CeTeCl [P4/nmm] by PBEsol+SOC (remark: doubtful: the result may have an error that comes from the set-up or the analysis; other calculations of this phase find no net moment) -> net moment 0.93 μB per formula unit